Calculated properties

In₃Se₄ (indium selenide) (R-3m) | r²SCAN | root-mean-square band velocity at E_F: 8.74 10⁵ m/s | plasma frequency along the a axis: 3.97 eV | plasma energy along the b direction: 3.97 eV | plasma frequency for light polarized along c: 1.03 eV
Zr6Co7Al16 (Fm-3m) | r2SCAN + SOC | spin magnetization: 0.19 T
LiSiBO₄ (Pc) | evGW0 from r2SCAN | minimum vertical QP gap in eigenvalue-only self-consistent GW with fixed W (evGW0): 10.72 eV
calcium fluoride (Fm-3m), pair made of a F self-interstitial and a H interstitial defect (Fᵢ–Hᵢ) | HSE06 | trap level E_t − E_v (0/+): 0.69 eV | trap depth E_c − E_t (0/+): 8.76 eV | trap level E_t − E_v (2-/0): 6.95 eV | trap depth E_c − E_t (2-/0): 2.50 eV
BeAg₂TiS₄ (beryllium silver titanium sulfide) (I-42m) | PBEsol | mean atomic volume: 20 A^3/atom
Y₈BiSb₅ (yttrium bismuth antimonide) (I-4) | r2SCAN+rVV10 | mean atomic volume: 28 A^3/atom
intermetallic PdCuZn₂ (P4/mmm) | r²SCAN | reflectance at a wavelength of 450 nm: 37 % | reflectance at a wavelength of 550 nm: 67 % | reflectance at a wavelength of 633 nm: 81 % | reflectance at a wavelength of 650 nm: 83 %
HfₓZr₁₋ₓO₂ (x = 0.625) (Pbca), chemically disordered alloy | HSE06 | energy of the lowest conduction band near the k-point (0.37, 0, 0) above the valence-band top: 5.66 eV
Ti₂Co₂SiGe (P2₁/m), at 8 GPa | r²SCAN | lattice constant a: 6.051 Å | b: 3.677 Å | c lattice constant: 6.830 Å | volumetric mass density: 6.870 g/cm^3 | average nearest-neighbour interatomic distance: 2.370 Å | average of the 12 shortest interatomic distances from the Co site: 2.595 Å
TlFe(SeO₄)₂ (R-3) | r2SCAN+U | energy above the hull (EAH): 0.0 meV per atom | volumetric mass density: 4.98 g/cm^3 | formation energy E_f calculated with spin–orbit coupling (SOC): -1.026 eV atom⁻¹
a-Si₀.₉₂B₀.₀₈O₀.₁₂₁N₁.₂₂₆ | r2SCAN+rVV10 (remark: a learned potential made the glass) | gravimetric density: 2.940 g/cm^3 | E-modulus: 231.495 GPa | mean number of nearest neighbours around a cation: 3.942 | average bond length: 1.719 Å | energy of formation: -1.167 eV atom⁻¹
Li7TaO6 (R3) | r²SCAN | Li rms vibrational amplitude per axis at 0 K: 7.9 pm | Li rms vibrational amplitude per axis at room temperature: 10.4 pm | O rms vibrational amplitude per axis at 0 K: 5.5 pm | O rms vibrational amplitude per axis at room temperature: 7.8 pm | Ta rms vibrational amplitude per axis at 0 K: 2.8 pm | Ta rms vibrational amplitude per axis at room temperature: 5.9 pm
amorphous Co₇₉Fe₁₁Y₁₀ alloy | r²SCAN (remark: a learned potential made the glass) | specific mass: 7.96 g/cm^3
RuAsP (Pmn2₁) | HSE06 + SOC | undoped conductivity σ along lattice vector a divided by scattering time τ at 600 K: 0.00085 ×10¹⁸ per Ω m s | undoped conductivity σ along lattice vector a divided by scattering time τ at 900 K: 0.039 ×10¹⁸ per Ω m s | undoped electrical conductivity over relaxation time along the b axis at 600 K: 0.00078 ×10¹⁸ per Ω m s | undoped electrical conductivity over relaxation time along the b axis at 900 K: 0.037 ×10¹⁸ per Ω m s | intrinsic electrical conductivity in the c direction divided by the relaxation time at 600 K: 0.00096 ×10¹⁸ per Ω m s | intrinsic electrical conductivity in the c direction divided by the relaxation time at 900 K: 0.042 ×10¹⁸ per Ω m s
Li₁₂PuN₆ (lithium plutonium nitride) (R-3) | r²SCAN | energy above the hull (EAH): 0.0 meV per atom | E_coh: 3.32 eV atom⁻¹ | volumetric mass density: 3.45 g/cm^3 | formation energy E_f calculated with spin–orbit coupling (SOC): -0.655 eV atom⁻¹
HfCuSi2 (P4/nmm), +1.2% biaxial strain in the (001) plane | r²SCAN | lowest q = 0 optical phonon frequency ν_opt (minus sign if imaginary): 106.5 cm^-1
CuSnIrS4 (Imma), (101) surface, ending in Cu over 2 S, from the bulk band edges | HSE06 | E_vac − E_VBM: 6.4 eV
alpha-germanium telluride (R3m), substitutional Mg on the Ge site (Mg_Ge), in the growth that favours it most | r2SCAN+rVV10 with HSE06 band edges | formation energy at the VBM for charge state 0: 0.36 eV | formation energy at the VBM for charge state -2: 2.39 eV
Y₂TeSe₂ (Immm), Y self-interstitial (Yᵢ) | r2SCAN+rVV10 with HSE06 band edges (remark: further charges may be stable) | trap level E_t − E_v (2+/3+): 1.51 eV | trap depth E_c − E_t (2+/3+): 0.63 eV | trap level E_t − E_v (+/2+): 1.92 eV | trap depth E_c − E_t (+/2+): 0.22 eV
Sc₃CuN (scandium copper nitride) (Imma) | r²SCAN | absorptive part of the interband relative permittivity at 3 eV: 11 | absorptive part of the interband relative permittivity at 5 eV: 8.2
LaTiGe₃ (lanthanum titanium germanide) (P6₃/mmc) | r²SCAN | absorptive part of the interband relative permittivity at 0.5 eV: 42 | absorptive part of the interband relative permittivity at 0.75 eV: 27 | absorptive part of the interband relative permittivity at 1 eV: 32 | absorptive part of the interband relative permittivity at 1.25 eV: 28 | absorptive part of the interband relative permittivity at 1.5 eV: 22 | absorptive part of the interband relative permittivity at 2 eV: 22
BaGa₂As₂ (barium gallium arsenide) (P2₁/c), substitutional S on the As site (S_As), site 4e at 0.29 0.11 0.97 | r2SCAN+rVV10 with HSE06 band edges (remark: further charges may be stable) | 0–0 transition energy for hole capture starting from charge state -1: 1.19 eV | reorganization energy for hole capture by the q = -1 defect: 0.73 eV | mean phonon energy ħω for hole capture at q = -1: 13 meV | Huang–Rhys factor (lower bound) for hole capture in the -1 charge state: 58.0 | classical hole capture barrier (q = -1): 0.07 eV | PL peak position for radiative hole capture by the -1 charge state: 0.47 eV
Ti₃Al(0001) [P6₃/mmc]/Ta₄AlC₃(0001) [P6₃/mmc] | r2SCAN+rVV10 | interface separation energy: 4.71 J/m2 | shortest film–substrate distance: 2.70 Å | CPD: -0.534 eV
RaIn₂O₄ (radium indium oxide) (P2₁/m) | r²SCAN | average atomic basin volume of radium from Bader analysis: 29.2 Å³ | average atomic basin volume of indium from Bader analysis: 11.9 Å³ | average atomic basin volume of oxygen from Bader analysis: 15.2 Å³